| Crystal | Symmetry | Theory | Splitting of the top two valence bands [eV] |
|---|---|---|---|
| BaSrPI | #160 | r2SCAN+rVV10 | 0.00 |